{"compound": "Mo2MgSe7", "space_group": "P21/c", "method": "r2SCAN+rVV10", "total magnetic moment per atom [μB per atom]": 0.0}